First-principles data

PBEsol predicts that Al2O3: the α-Al2O3(0001) surface with 2 F, 2 O and 2 H added, structure de1062 has an energy relative to the starting structure of -5.21 eV.
DFT-r2SCAN gives Hf2NiAsP [P63/mmc] a volume per atom of 16.3 Å³ per atom.
DFT-r2SCAN gives NaBa₂MnH₆ [Fm3̄m, cubic] a volume per atom of 14.2 Å³ per atom.
SCAN predicts that a (001) film of MoPt2 (about 12 Å thick) has a vacuum work function of 5.56 eV.
HSE06@PBE gives NaLuS₂ [R3̄m, rhombohedral] a calculated smallest direct gap of 4.368 eV.
DFT-PBEsol gives NbTa₂C₃ [P3̄m1, trigonal] a mean density of states in a window of roughly ±0.2 eV centred on EF of 0.319 states/eV per atom, an arithmetic mean of the Voigt and Reuss shear moduli of 227.8 GPa, a Young's modulus (Voigt–Reuss–Hill average) of 557.5 GPa, an elastic constant C11 of 627.5 GPa, an elastic constant C12 of 168.8 GPa and an elastic constant C13 of 213.2 GPa.
r2SCAN+U predicts that Sr₂NiCrO₅ [Ima2, orthorhombic] has a net magnetization of 0.00 μB per atom.
r2SCAN+rVV10 predicts that TiNbIn [I4mm, tetragonal] has a largest site-resolved magnetic moment of 0.58 Bohr magnetons, a μ_0M_s of 0.00 T, a magnitude of the spin polarization at the Fermi level of 0.0 % and a ferromagnetic stabilization energy relative to the lowest competing magnetic order of -5.1 meV per magnetic atom.